{"formula": "Ag3Mg(AsO4)2", "sg": "P1", "xc": "r2SCAN shifted to the HSE06 gap", "calculated E_onset − E_g [eV]": 0.02, "threshold energy for direct absorption of 10 per micrometer [eV]": 1.48, "direct-transition absorption coefficient α(589 nm) [per μm]": 6.9, "ideal solar cell efficiency for a 0.5 μm thick absorber with direct absorption only [%]": 32.6}
{"formula": "HgPdS2", "sg": "C2/c", "xc": "r2SCAN+rVV10 shifted to the HSE06 gap", "calculated E_onset − E_g [eV]": 0.60, "threshold energy for direct absorption of 10 per micrometer [eV]": 2.87, "direct-transition absorption coefficient α(589 nm) [per μm]": 0.00, "ideal solar cell efficiency for a 0.5 μm thick absorber with direct absorption only [%]": 9.1}
{"formula": "RhAsTe", "sg": "Pca21", "xc": "r2SCAN shifted to the HSE06 gap", "calculated E_onset − E_g [eV]": 0.47, "threshold energy for direct absorption of 10 per micrometer [eV]": 1.61, "direct-transition absorption coefficient α(589 nm) [per μm]": 41, "ideal solar cell efficiency for a 0.5 μm thick absorber with direct absorption only [%]": 18.8}
{"formula": "AcCrPuO6", "sg": "P-31c", "xc": "r2SCAN shifted to the HSE06 gap", "calculated E_onset − E_g [eV]": 0.13, "threshold energy for direct absorption of 10 per micrometer [eV]": 2.13, "direct-transition absorption coefficient α(589 nm) [per μm]": 7.8, "ideal solar cell efficiency for a 0.5 μm thick absorber with direct absorption only [%]": 21.2}
{"formula": "BaTeSe3", "sg": "P21/m", "xc": "r2SCAN+rVV10 shifted to the HSE06 gap", "calculated E_onset − E_g [eV]": 0.51, "threshold energy for direct absorption of 10 per micrometer [eV]": 2.26, "direct-transition absorption coefficient α(589 nm) [per μm]": 3.0, "ideal solar cell efficiency for a 0.5 μm thick absorber with direct absorption only [%]": 19.1}
{"formula": "CsAgHgS2", "sg": "Cmme", "xc": "r2SCAN+rVV10 shifted to the HSE06 gap", "calculated E_onset − E_g [eV]": 0.45, "threshold energy for direct absorption of 10 per micrometer [eV]": 3.27, "direct-transition absorption coefficient α(589 nm) [per μm]": 0.00, "ideal solar cell efficiency for a 0.5 μm thick absorber with direct absorption only [%]": 6.5}
{"formula": "Ba5Zr2N6", "sg": "C2/c", "xc": "r2SCAN shifted to the HSE06 gap", "calculated E_onset − E_g [eV]": 0.51, "threshold energy for direct absorption of 10 per micrometer [eV]": 3.12, "direct-transition absorption coefficient α(589 nm) [per μm]": 0.00, "ideal solar cell efficiency for a 0.5 μm thick absorber with direct absorption only [%]": 10.3}
{"formula": "NaCuHfS3", "sg": "Cmcm", "xc": "r2SCAN shifted to the HSE06 gap", "calculated E_onset − E_g [eV]": 0.08, "threshold energy for direct absorption of 10 per micrometer [eV]": 2.94, "direct-transition absorption coefficient α(589 nm) [per μm]": 2.1, "ideal solar cell efficiency for a 0.5 μm thick absorber with direct absorption only [%]": 26.4}
{"formula": "Ca2Hf3S8", "sg": "C2/m", "xc": "r2SCAN shifted to the HSE06 gap", "calculated E_onset − E_g [eV]": 0.23, "threshold energy for direct absorption of 10 per micrometer [eV]": 3.12, "direct-transition absorption coefficient α(589 nm) [per μm]": 0.00, "ideal solar cell efficiency for a 0.5 μm thick absorber with direct absorption only [%]": 8.3}
{"formula": "Tl2Bi2USe6", "sg": "C2/m", "xc": "r2SCAN+rVV10 shifted to the HSE06 gap", "calculated E_onset − E_g [eV]": 0.12, "threshold energy for direct absorption of 10 per micrometer [eV]": 2.88, "direct-transition absorption coefficient α(589 nm) [per μm]": 1.8, "ideal solar cell efficiency for a 0.5 μm thick absorber with direct absorption only [%]": 13.2}
{"formula": "MgV2O4", "sg": "P1", "xc": "r2SCAN+U shifted to the HSE06 gap", "calculated E_onset − E_g [eV]": 0.18, "threshold energy for direct absorption of 10 per micrometer [eV]": 3.13, "direct-transition absorption coefficient α(589 nm) [per μm]": 0.00, "ideal solar cell efficiency for a 0.5 μm thick absorber with direct absorption only [%]": 6.7}
{"formula": "Tl3La2PuTe6", "sg": "C2/m", "xc": "r2SCAN+rVV10 shifted to the HSE06 gap", "calculated E_onset − E_g [eV]": 0.17, "threshold energy for direct absorption of 10 per micrometer [eV]": 2.83, "direct-transition absorption coefficient α(589 nm) [per μm]": 2.8, "ideal solar cell efficiency for a 0.5 μm thick absorber with direct absorption only [%]": 25.6}
{"formula": "KLi2PaBr8", "sg": "C2/m", "xc": "r2SCAN+rVV10 shifted to the HSE06 gap", "calculated E_onset − E_g [eV]": 0.33, "threshold energy for direct absorption of 10 per micrometer [eV]": 3.52, "direct-transition absorption coefficient α(589 nm) [per μm]": 0.00, "ideal solar cell efficiency for a 0.5 μm thick absorber with direct absorption only [%]": 4.5}
{"formula": "Sr2HgSbAs", "sg": "Cmc21", "xc": "r2SCAN shifted to the HSE06 gap + spin-orbit coupling", "calculated E_onset − E_g [eV]": 0.03, "threshold energy for direct absorption of 10 per micrometer [eV]": 1.64, "direct-transition absorption coefficient α(589 nm) [per μm]": 15, "ideal solar cell efficiency for a 0.5 μm thick absorber with direct absorption only [%]": 8.6}
{"formula": "Cs2U3S8", "sg": "C2/m", "xc": "r2SCAN+rVV10 shifted to the HSE06 gap", "calculated E_onset − E_g [eV]": 0.00, "threshold energy for direct absorption of 10 per micrometer [eV]": 0.53, "direct-transition absorption coefficient α(589 nm) [per μm]": 1.6, "ideal solar cell efficiency for a 0.5 μm thick absorber with direct absorption only [%]": 11.1}
{"formula": "Fe3Cr2V(PO4)6", "sg": "P1", "xc": "r2SCAN+U shifted to the HSE06 gap", "calculated E_onset − E_g [eV]": 0.03, "threshold energy for direct absorption of 10 per micrometer [eV]": 4.44, "direct-transition absorption coefficient α(589 nm) [per μm]": 0.00, "ideal solar cell efficiency for a 0.5 μm thick absorber with direct absorption only [%]": 8.6}